Computed values

Formula & Space group & Theory & Remark & Result \\
\hline
orthorhombic Sn$_4$Ag & Ccce, orthorhombic & SOGGA & doubtful: it relaxed to a cell whose proportions differ from the given one's by over 8% & conventional cell volume (Z = 4) 489.5 Å³ \\
orthorhombic In$_3$BAs$_4$ & Pmm2, orthorhombic & HSE06 hybrid DFT & - & conventional cell volume 192.4 Å³; number of formula units Z 1 \\
Cu3SbSe4 & I-42m & optB88-vdW & - & conventional cell volume 374.6 Å³; number of formula units Z 2 \\
LiCdTeI & R3m & PET-OMat-S+D3(BJ) (machine-learned potential) & - & conventional cell volume (hexagonal axes, Z = 3) 399.2 Å³ \\
ScGaAl2N4 & Cm & GGA-PBEsol & - & conventional cell volume (16 atoms) 185.7 Å³ \\
monoclinic Hg$_2$LaSrAs$_3$ & P2$_1$/m, monoclinic & r²SCAN+rVV10 & - & conventional cell volume (14 atoms) 374.9 Å³ \\
monoclinic Mo$_2$SrO$_7$ & P2$_1$/c, monoclinic & r2SCAN meta-GGA & - & conventional cell volume (40 atoms) 634.0 Å³ \\
CuAu-ordered Ga2AsSb & P-4m2 & r2SCAN meta-GGA & - & conventional cell volume 102.9 Å³; number of formula units Z 1 \\
monoclinic VOBrCl & C2, monoclinic & r²SCAN+rVV10 & - & conventional cell volume (16 atoms) 318.7 Å³ \\
orthorhombic SnMn$_2$SiO$_6$ & Pnma, orthorhombic & r²SCAN+U+rVV10 & - & conventional cell volume (40 atoms) 474.0 Å³ \\
monoclinic Rb$_2$Ag$_2$NiC$_4$N$_4$ & C2/m, monoclinic & r2SCAN meta-GGA & - & conventional cell volume (Z = 2) 493.5 Å³ \\
orthorhombic BiSnAu$_2$ & Pmmn, orthorhombic & GGA-PBEsol & - & conventional cell volume 190.3 Å³; number of atoms in the cell 8 \\
cubic FeMgPbH$_6$ & F$\bar{4}$3m, cubic & GGA-PBEsol & - & conventional cell volume 329.3 Å³; number of formula units Z 4 \\
orthorhombic GaInPSb & Pmm2, orthorhombic & MACE-MPA-0 (machine-learned potential) & - & conventional cell volume 112.0 Å³; number of atoms in the cell 4; volume per atom 28.00 Å³ \\
rhombohedral AlCdSbTe & R3m, rhombohedral & r²SCAN+rVV10 & - & conventional cell volume (hexagonal axes, 12 atoms) 378.7 Å³; volume per atom 31.56 Å³ \\
tetragonal Ag$_6$Si & P4/mmm, tetragonal & HSE06 hybrid DFT & - & conventional cell volume (Z = 1) 126.6 Å³ \\
trigonal TaZnAsO$_6$ & P312, trigonal & r2SCAN meta-GGA & - & conventional cell volume (Z = 1) 97.56 Å³ \\
TaFe4Ir & F-43m & r2SCAN meta-GGA & - & conventional cell volume 309.6 Å³; number of formula units Z 4; volume per atom 12.90 Å³ \\
Ir8Te9S3 & P1 & PET-OMAD-S+D3(BJ) (machine-learned potential) & - & conventional cell volume 403.2 Å³; number of formula units Z 1 \\
2H-CdI2 & P-3m1 & SevenNet-l3i5+D3(BJ) (machine-learned potential) & - & conventional cell volume (Z = 1) 106.2 Å³ \\
rhombohedral PdAg$_3$YO$_4$ & R3, rhombohedral & r²SCAN+rVV10 & - & conventional cell volume (hexagonal axes, 81 atoms) 1248 Å³ \\
monoclinic PdAg$_5$Pt$_2$Mg$_4$ & Cm, monoclinic & GGA-PBEsol & - & conventional cell volume (24 atoms) 392.8 Å³ \\
Ag2SiF6 & C2/m & r2SCAN meta-GGA & - & conventional cell volume (18 atoms) 233.3 Å³; volume per atom 12.96 Å³ \\
Ag2TeSe3 & Immm & r2SCAN meta-GGA & - & conventional cell volume 272.9 Å³; number of formula units Z 2 \\
antifluorite K2O & Fm-3m & vdW-DF2 & - & conventional cell volume 276.0 Å³; number of atoms in the cell 12; volume per atom 23.00 Å³ \\
hexagonal AlNi$_3$U$_2$ & P6$_3$/mmc, hexagonal & SevenNet-0 (machine-learned potential) & - & conventional cell volume 183.8 Å³; number of atoms in the cell 12; volume per atom 15.32 Å³ \\
Ta7Cu6 & R-3m & N12 & - & conventional cell volume (hexagonal axes) 575.7 Å³; number of atoms in the cell 39 \\
NaAg2UCl8 & P-1 & r²SCAN+U & - & conventional cell volume 340.8 Å³; number of formula units Z 1 \\
orthorhombic Ga$_2$CoY & Cmcm, orthorhombic & HSE06 hybrid DFT & - & conventional cell volume 274.0 Å³; number of formula units Z 4; volume per atom 17.13 Å³ \\
hexagonal Co$_3$Mn & P$\bar{6}$m2, hexagonal & OFR2 & doubtful & conventional cell volume 40.94 Å³; number of atoms in the cell 4 \\
rhombohedral Ge$_3$Sc$_2$Se$_3$Te$_3$ & R3m, rhombohedral & r²SCAN+rVV10 & - & conventional cell volume (hexagonal axes, 33 atoms) 870.6 Å³; volume per atom 26.38 Å³ \\
trigonal Zr$_6$C & P$\bar{3}$1m, trigonal & DFT-LDA & - & conventional cell volume (7 atoms) 139.6 Å³; volume per atom 19.94 Å³ \\